DFT results

FrCoAlF6 (Imma) | r2SCAN+U | number of 3d electrons per cobalt atom in filled states: 7.1 | cobalt 3d band centre (filled states only, valence band top at zero): -2.10 eV | number of 3p electrons per aluminum atom in filled states: 0.5 | aluminum 3p band centre (filled states only, valence band top at zero): -5.89 eV | number of 2p electrons per fluorine atom in filled states: 5.7 | fluorine 2p band centre (filled states only, valence band top at zero): -4.23 eV
C11H23Cl2NSi2Ti (P-1) | r2SCAN+rVV10 | number of 2p electrons per nitrogen atom in filled states: 4.3 | nitrogen 2p band centre (filled states only, valence band top at zero): -2.91 eV | number of 1s electrons per hydrogen atom in filled states: 0.7 | hydrogen 1s band centre (filled states only, valence band top at zero): -5.46 eV | number of 3d electrons per titanium atom in filled states: 2.2 | titanium 3d band centre (filled states only, valence band top at zero): -2.39 eV
C4H2N4S4 (C2/c, No. 15) | r2SCAN+rVV10 | number of 3p electrons per sulfur atom in filled states: 3.8 | sulfur 3p band centre (filled states only, valence band top at zero): -3.32 eV
La5Sn2Bi (I4/mcm, No. 140) | r2SCAN | number of 5d electrons per lanthanum atom in filled states: 2.1 | band center ε_5d − EF of occupied La states: -1.48 eV | number of 4f electrons per lanthanum atom in filled states: 0.1 | band center ε_4f − EF of occupied La states: -1.18 eV | number of 5s electrons per tin atom in filled states: 1.3 | band center ε_5s − EF of occupied Sn states: -7.03 eV
Rb2NpO4 (I4/mmm, No. 139) | r2SCAN+U | number of 2p electrons per oxygen atom in filled states: 4.7 | oxygen 2p band centre (filled states only, valence band top at zero): -2.03 eV
Ca2SiS4 (Ama2, No. 40) | r2SCAN | number of 3p electrons per silicon atom in filled states: 2.2 | number of 3p electrons per sulfur atom in filled states: 5.0 | sulfur 3p band centre (filled states only, valence band top at zero): -1.91 eV
elpasolite-type (NH4)2NaAlF6 | r2SCAN | number of 2p electrons per fluorine atom in filled states: 5.7 | fluorine 2p band centre (filled states only, valence band top at zero): -1.20 eV
Rh2Pd3Pt3 (Immm, No. 71) | r2SCAN | number of 4d electrons per rhodium atom in filled states: 8.1 | band center ε_4d − EF of occupied Rh states: -2.80 eV | number of 4d electrons per palladium atom in filled states: 9.2 | band center ε_4d − EF of occupied Pd states: -2.97 eV | number of 5d electrons per platinum atom in filled states: 8.9 | band center ε_5d − EF of occupied Pt states: -3.23 eV
Sr2SnSi2 (Cmmm, No. 65) | r2SCAN | number of 5s electrons per tin atom in filled states: 1.7 | band center ε_5s − EF of occupied Sn states: -6.92 eV | number of 5p electrons per tin atom in filled states: 3.2 | band center ε_5p − EF of occupied Sn states: -1.94 eV | number of 3p electrons per silicon atom in filled states: 3.3 | band center ε_3p − EF of occupied Si states: -3.02 eV
CsGa2PaBr8 (P-1, No. 2) | r2SCAN+rVV10 | number of 5f electrons per protactinium atom in filled states: 1.6 | protactinium 5f band centre (filled states only, valence band top at zero): -2.39 eV | number of 4p electrons per bromine atom in filled states: 5.2 | bromine 4p band centre (filled states only, valence band top at zero): -2.60 eV
VTe4I (P-1) | r2SCAN+rVV10 | number of 5p electrons per iodine atom in filled states: 5.4 | iodine 5p band centre (filled states only, valence band top at zero): -1.86 eV
C10H11NOS (P-1, No. 2) | r2SCAN+rVV10 | number of 2p electrons per nitrogen atom in filled states: 3.3 | nitrogen 2p band centre (filled states only, valence band top at zero): -4.72 eV | number of 3p electrons per sulfur atom in filled states: 3.8 | sulfur 3p band centre (filled states only, valence band top at zero): -3.20 eV
CaY2GaO (P4/mmm, No. 123) | r2SCAN | number of 4d electrons per yttrium atom in filled states: 2.0 | band center ε_4d − EF of occupied Y states: -2.43 eV | number of 4s electrons per gallium atom in filled states: 1.3 | band center ε_4s − EF of occupied Ga states: -6.41 eV | number of 4p electrons per gallium atom in filled states: 2.9 | band center ε_4p − EF of occupied Ga states: -1.89 eV
Pt5TlP (P4/mmm, No. 123) | r2SCAN | number of 3p electrons per phosphorus atom in filled states: 3.4 | band center ε_3p − EF of occupied P states: -6.45 eV
La2Co2Cu (Immm, No. 71) | r2SCAN | number of 5d electrons per lanthanum atom in filled states: 2.5 | band center ε_5d − EF of occupied La states: -2.16 eV | number of 4f electrons per lanthanum atom in filled states: 0.2 | band center ε_4f − EF of occupied La states: -1.56 eV | number of 3d electrons per cobalt atom in filled states: 7.8 | band center ε_3d − EF of occupied Co states: -1.97 eV
Rb4PbNp3O12 (Im-3m, No. 229) | r2SCAN+U | number of 4p electrons per rubidium atom in filled states: 5.9 | rubidium 4p band centre (filled states only, valence band top at zero): -9.26 eV | number of 6s electrons per lead atom in filled states: 1.8 | lead 6s band centre (filled states only, valence band top at zero): -5.48 eV | number of 6p electrons per lead atom in filled states: 0.9 | lead 6p band centre (filled states only, valence band top at zero): -3.64 eV
RbLiLaBr5 (C2/c, No. 15) | r2SCAN+rVV10 | number of 4p electrons per rubidium atom in filled states: 6.0 | rubidium 4p band centre (filled states only, valence band top at zero): -8.77 eV | number of 5d electrons per lanthanum atom in filled states: 1.6 | number of 4f electrons per lanthanum atom in filled states: 0.2 | lanthanum 4f band centre (filled states only, valence band top at zero): -0.59 eV | number of 4p electrons per bromine atom in filled states: 5.5
MgMoRh2 (P4/mmm, No. 123) | r2SCAN | number of 4d electrons per molybdenum atom in filled states: 5.1 | band center ε_4d − EF of occupied Mo states: -2.79 eV | number of 4d electrons per rhodium atom in filled states: 8.4 | band center ε_4d − EF of occupied Rh states: -2.72 eV
LaMgNiSi2 (I-4m2, No. 119) | r2SCAN | number of 5d electrons per lanthanum atom in filled states: 2.4 | band center ε_5d − EF of occupied La states: -2.50 eV | number of 4f electrons per lanthanum atom in filled states: 0.2 | band center ε_4f − EF of occupied La states: -1.78 eV | number of 3d electrons per nickel atom in filled states: 8.9 | band center ε_3d − EF of occupied Ni states: -1.61 eV
SrRu2Zn2C (P4/mmm, No. 123) | r2SCAN | number of 4d electrons per ruthenium atom in filled states: 7.5 | band center ε_4d − EF of occupied Ru states: -2.33 eV | number of 3d electrons per zinc atom in filled states: 10 | band center ε_3d − EF of occupied Zn states: -7.18 eV | number of 2p electrons per carbon atom in filled states: 3.2 | band center ε_2p − EF of occupied C states: -4.28 eV
Zr4C2S (R-3m, No. 166) | r2SCAN | number of 4d electrons per zirconium atom in filled states: 2.9 | band center ε_4d − EF of occupied Zr states: -2.86 eV | number of 2p electrons per carbon atom in filled states: 3.3 | band center ε_2p − EF of occupied C states: -3.42 eV | number of 3p electrons per sulfur atom in filled states: 4.7 | band center ε_3p − EF of occupied S states: -5.30 eV
La2Ni4GaAl (P-3m1) | r2SCAN | number of 4s electrons per gallium atom in filled states: 1.2 | band center ε_4s − EF of occupied Ga states: -7.18 eV | number of 4p electrons per gallium atom in filled states: 2.4 | band center ε_4p − EF of occupied Ga states: -2.91 eV | number of 3p electrons per aluminum atom in filled states: 2.4 | band center ε_3p − EF of occupied Al states: -2.76 eV
Hf2TiNi2Pd2As4 (Pm) | r2SCAN | number of 5d electrons per hafnium atom in filled states: 3.1 | band center ε_5d − EF of occupied Hf states: -3.30 eV | number of 3d electrons per titanium atom in filled states: 2.9 | band center ε_3d − EF of occupied Ti states: -2.23 eV | number of 3d electrons per nickel atom in filled states: 8.9 | band center ε_3d − EF of occupied Ni states: -2.27 eV
Mn3RhP2 (Pmc21) | r2SCAN | number of 3d electrons per manganese atom in filled states: 5.7 | band center ε_3d − EF of occupied Mn states: -2.99 eV | number of 4d electrons per rhodium atom in filled states: 8.3 | band center ε_4d − EF of occupied Rh states: -3.42 eV | number of 3p electrons per phosphorus atom in filled states: 4.0 | band center ε_3p − EF of occupied P states: -5.03 eV
Y3ScC2Te2 (P3m1, No. 156) | r2SCAN | number of 5p electrons per tellurium atom in filled states: 4.6 | band center ε_5p − EF of occupied Te states: -3.13 eV
Ca2Pt2Ag (Immm, No. 71) | r2SCAN | number of 5d electrons per platinum atom in filled states: 9.4 | band center ε_5d − EF of occupied Pt states: -2.94 eV | number of 4d electrons per silver atom in filled states: 9.9 | band center ε_4d − EF of occupied Ag states: -4.92 eV
Hf4GeAs (P4/mcc) | r2SCAN | number of 4s electrons per arsenic atom in filled states: 1.5 | band center ε_4s − EF of occupied As states: -12.51 eV | number of 4p electrons per arsenic atom in filled states: 3.6 | band center ε_4p − EF of occupied As states: -4.82 eV
CsSb2Cl7 (P-1, No. 2) | r2SCAN+rVV10 | number of 5p electrons per cesium atom in filled states: 6.0 | cesium 5p band centre (filled states only, valence band top at zero): -6.30 eV | number of 5s electrons per antimony atom in filled states: 1.9 | antimony 5s band centre (filled states only, valence band top at zero): -6.97 eV | number of 5p electrons per antimony atom in filled states: 2.0 | number of 3p electrons per chlorine atom in filled states: 5.5
FeIn(AsO4)2 (I-4m2, No. 119) | r2SCAN+U | number of 4s electrons per arsenic atom in filled states: 0.5 | arsenic 4s band centre (filled states only, valence band top at zero): -8.34 eV | number of 4p electrons per arsenic atom in filled states: 1.2 | arsenic 4p band centre (filled states only, valence band top at zero): -4.42 eV | number of 2p electrons per oxygen atom in filled states: 5.0 | oxygen 2p band centre (filled states only, valence band top at zero): -2.21 eV
PbLa2Br8 (C2/m) | r2SCAN+rVV10 | number of 6s electrons per lead atom in filled states: 2.0 | lead 6s band centre (filled states only, valence band top at zero): -6.42 eV | number of 6p electrons per lead atom in filled states: 1.4 | number of 5d electrons per lanthanum atom in filled states: 1.6 | number of 4f electrons per lanthanum atom in filled states: 0.2 | lanthanum 4f band centre (filled states only, valence band top at zero): -1.50 eV
MoSi2-type FeAl2 | r2SCAN | number of 3d electrons per iron atom in filled states: 7.1 | band center ε_3d − EF of occupied Fe states: -1.85 eV | number of 3p electrons per aluminum atom in filled states: 2.3 | band center ε_3p − EF of occupied Al states: -4.29 eV
Sr2Pd2Pt (C2/c) | r2SCAN | number of 4d electrons per palladium atom in filled states: 9.6 | band center ε_4d − EF of occupied Pd states: -2.60 eV | number of 5d electrons per platinum atom in filled states: 9.4 | band center ε_5d − EF of occupied Pt states: -2.47 eV